SnVNb6 (#200) | r²SCAN | electrons per atom (filled shells, Nb 4d): 4.3 | band centre from the Fermi level (filled shells, Nb 4d): -1.82 eV | electrons per atom (filled shells, V 3d): 3.7 | band centre from the Fermi level (filled shells, V 3d): -1.31 eV | electrons per atom (filled shells, Sn 5s): 1.2 | band centre from the Fermi level (filled shells, Sn 5s): -8.54 eV
GaBeI3 (#40) | r2SCAN+rVV10 | electrons per atom (filled shells, Ga 4s): 1.9 | band centre from the valence band top (filled shells, Ga 4s): -3.33 eV | electrons per atom (filled shells, Ga 4p): 1.0 | electrons per atom (filled shells, I 5p): 5.1 | band centre from the valence band top (filled shells, I 5p): -2.10 eV
RaAlBO3F2 (#190) | r²SCAN | electrons per atom (filled shells, F 2p): 5.7 | band centre from the valence band top (filled shells, F 2p): -2.74 eV
La2NSe (R-3m) | r²SCAN | electrons per atom (filled shells, Se 4p): 4.5 | band centre from the Fermi level (filled shells, Se 4p): -3.79 eV